Computed values

* Sr₂CoTaO₆ (space group Fm3̄m, #225), La_Sr center, growth conditions giving the lowest defect formation energy: r2SCAN with HSE06 band edges (remark: further charges may be stable) formation energy with Fermi level in mid gap -0.63 eV
* Ca₃SeS₂ (space group P3̄m1, #164), Sᵢ center, growth conditions giving the lowest defect formation energy: r2SCAN with HSE06 band edges (remark: further charges may be stable) formation energy with Fermi level in mid gap 1.94 eV
* Ba₃Te₂O₉ (space group P6₃/mmc, #194), F_O center, Wyckoff position 12k (0.16, 0.33, 0.09), at the defect's most favourable chemical potential limit: r2SCAN with HSE06 band edges formation energy with Fermi level in mid gap 0.86 eV
* Na₂PbI₄ (space group Cmmm, #65), Tl_Pb center, growth conditions giving the lowest defect formation energy: r2SCAN+rVV10 with HSE06 band edges formation energy with Fermi level in mid gap 0.67 eV
* AgMgGaSe₃ (space group Cm, #8), Mg_Ga center, growth conditions giving the lowest defect formation energy: r2SCAN+rVV10 with HSE06 band edges (remark: further charges may be stable) formation energy with Fermi level in mid gap 0.15 eV
* C₇H₇LiO₄ (space group P2₁/c, #14), S_O center, Wyckoff 4e, x = 0.24, y = 0.05, z = 0.25, equilibrated with the competing phases the compound would decompose into: r2SCAN+rVV10 with HSE06 band edges (remark: further charges may be stable) formation energy with Fermi level in mid gap 0.36 eV
* Ag₂CdGeS₄ (space group Pmn2₁, #31), Pm_Cd center, growth conditions giving the lowest defect formation energy: r2SCAN with HSE06 band edges (remark: further charges may be stable) formation energy with Fermi level in mid gap 0.84 eV
* Cd₃TeS₂ (space group Fdd2, #43), V_S center, 8a position (0, 0, 0.14), optimal growth conditions for forming this defect: r2SCAN+rVV10 with HSE06 band edges (remark: further charges may be stable) formation energy with Fermi level in mid gap 1.32 eV
* BaTa₆O₁₆ (space group Amm2, #38), V_O center, 2a position (0, 0, 0.19), optimal growth conditions for forming this defect: r2SCAN with HSE06 band edges (remark: further charges may be stable; By its imaginary polar vibration the perfect crystal would distort at 0 K, and these numbers are for the undistorted form) formation energy with Fermi level in mid gap -1.04 eV
* cadmium silicon phosphide (space group I4̄2d, #122), V_Si center, growth conditions giving the lowest defect formation energy: r2SCAN with HSE06 band edges formation energy with Fermi level in mid gap 2.21 eV
* Sr₇GeN₆ (space group Pbcn, #60), Hᵢ center, in equilibrium with the host's decomposition products: r2SCAN with HSE06 band edges formation energy with Fermi level in mid gap -0.13 eV
* Mo₂SeS₃ (space group P3m1, #156), Se_Mo center, Wyckoff position 1b at (1/3, 2/3, 0.49), growth conditions that minimize the defect formation energy: r2SCAN+rVV10 with HSE06 band edges formation energy with Fermi level in mid gap 3.88 eV
* calcite-type indium orthoborate, V_In center, growth conditions giving the lowest defect formation energy: r2SCAN with HSE06 band edges (remark: further charges may be stable) formation energy with Fermi level in mid gap 5.32 eV
* BaMg₅Bi₄ (space group P3̄m1, #164), Pr_Ba center, growth conditions giving the lowest defect formation energy: r2SCAN+rVV10 with HSE06 band edges formation energy with Fermi level in mid gap -0.18 eV
* AgCoO2 (space group P63/mmc), Li on Ag's site, site 2a at 0 0 0, in the growth that favours it most: r2SCAN with HSE06 band edges formation energy with Fermi level in mid gap 1.32 eV
* CsPrS₂ (space group R3̄m, #166), F_S center, growth conditions giving the lowest defect formation energy: r2SCAN+rVV10 with HSE06 band edges (remark: further charges may be stable) formation energy with Fermi level in mid gap -0.53 eV